First-principles data

Ta$_3$Sn (space group No. 223), temp. 300 K by r2SCAN (remark: metallic, and in good metals electrons carry most of the heat; the lattice part leaves out scattering by electrons, so may be too high) => κ$_e$ (Wiedemann–Franz, 300 K) 4.9 W m-1 K-1, lattice thermal conductivity 7.0 W m-1 K-1, lattice thermal conductivity κ$_{pure}$ of isotopically pure material 7.1 W m-1 K-1, κ$_{ph}$ with boundary scattering for 100 nm grains 5.5 W m-1 K-1, phononic thermal diffusivity 3.3 mm²/s, isochoric heat capacity per unit volume 2.16 MJ/(m³ K), specific-heat-weighted anharmonic phonon linewidth in percent of frequency 1.1
Sc$_3$MgRu$_2$ (space group No. 123) by r2SCAN (remark: metallic, and in good metals electrons carry most of the heat) => κ$_e$ (Wiedemann–Franz, 300 K) 60 W m-1 K-1, B/G ratio 1.97, speed of sound (longitudinal) 5.20 km s⁻¹, sound velocity v$_T$ (shear mode) 2.86 km s⁻¹, average sound velocity 3.19 km s⁻¹, θ$_D$ 357 K, minimum lattice thermal conductivity κ$_{min}$ 0.86 W m-1 K-1
Hf$_5$O$_2$N$_5$ (space group No. 12) by r2SCAN (remark: metallic, and in good metals electrons carry most of the heat) => κ$_e$ (Wiedemann–Franz, 300 K) 15 W m-1 K-1, B/G ratio 1.77, speed of sound (longitudinal) 6.14 km s⁻¹, sound velocity v$_T$ (shear mode) 3.49 km s⁻¹, average sound velocity 3.88 km s⁻¹, θ$_D$ 510 K, minimum lattice thermal conductivity κ$_{min}$ 1.4 W m-1 K-1
CuGa$_3$ (space group No. 71) by r2SCAN (remark: metallic, and in good metals electrons carry most of the heat) => κ$_e$ (Wiedemann–Franz, 300 K) 58 W m-1 K-1, B/G ratio 2.70, speed of sound (longitudinal) 4.17 km s⁻¹, sound velocity v$_T$ (shear mode) 2.08 km s⁻¹, average sound velocity 2.33 km s⁻¹, θ$_D$ 272 K, minimum lattice thermal conductivity κ$_{min}$ 0.71 W m-1 K-1